{"formula": "K2NiF4-type Rb2CdCl4", "case": "Ag_Cd", "xc": "r²SCAN+rVV10 with HSE06 band edges", "full width at half maximum of the emission band at 300 K for electron capture at charge 0 [eV]": 0.53}
{"formula": "alpha-LiAlSi2O6", "case": "Al_Li", "xc": "r²SCAN with HSE06 band edges", "spectral width of the emission at T = 300 K (h⁺ capture, initial q = +1) [eV]": 0.87}
{"formula": "BaGe2O5", "sg": "Cmce", "case": "Al_Ge, 8f site, fractional coordinates 0, 0.17, 0.82", "xc": "r²SCAN with HSE06 band edges", "remark": "further charges may be stable", "full width at half maximum of the emission band at 300 K for electron capture at charge 0 [eV]": 0.74}
{"formula": "scheelite-type ScVO4", "sg": "I41/a", "case": "Cl on O's site", "xc": "r²SCAN with HSE06 band edges", "remark": "further charges may be stable", "spectral width of the emission at T = 300 K (h⁺ capture, initial q = 0) [eV]": 0.60}
{"formula": "Sr2MgTeO6", "sg": "C2/m", "case": "Li on Mg's site", "xc": "r²SCAN with HSE06 band edges", "full width at half maximum of the emission band at 300 K for electron capture at charge 0 [eV]": 0.73}
{"formula": "NaVO2F2", "sg": "P2_1", "case": "Mo_V", "xc": "r²SCAN with HSE06 band edges", "remark": "further charges may be stable; Its formation energy is below zero at every Fermi level, so either the crystal takes up this defect in bulk, or a competing phase that would limit it isn't listed", "spectral width of the emission at T = 300 K (h⁺ capture, initial q = 0) [eV]": 0.65}
{"formula": "Rb2Mg5As4", "sg": "Cmcm", "case": "O_As, 8f site, fractional coordinates 0, 0.27, 0.1", "xc": "r²SCAN+rVV10 with HSE06 band edges", "spectral width of the emission at T = 300 K (h⁺ capture, initial q = 0) [eV]": 0.37}
{"formula": "SrZrF6", "sg": "Cmme", "case": "F_i", "xc": "r²SCAN with HSE06 band edges", "full width at half maximum of the emission band at 300 K for electron capture at charge 0 [eV]": 0.87}